When Pb4SnSe3Te2 (space group R3m) is calculated with GGA-PBEsol, the lowest optical phonon at the zone centre (negative if imaginary) is 28.17 cm⁻¹.
When Ti5Ru4Al (space group P4/mmm) is calculated with GGA-PBEsol, the lowest optical phonon at the zone centre (negative if imaginary) is 73.29 cm⁻¹.
We ran r²SCAN on lithium metathiogermanate (space group Cc, no. 9) and found that its lowest optical phonon at the zone centre (negative if imaginary) is 81.07 cm⁻¹, its mean electronic relative permittivity is 4.369 and its long-wavelength refractive index (mean over directions) is 2.090.
When BaCu4As2 (space group Cmmm, no. 65) (+1.2% biaxial strain parallel to (100)) is calculated with r²SCAN, the lowest optical phonon at the zone centre (negative if imaginary) is 36.65 cm⁻¹.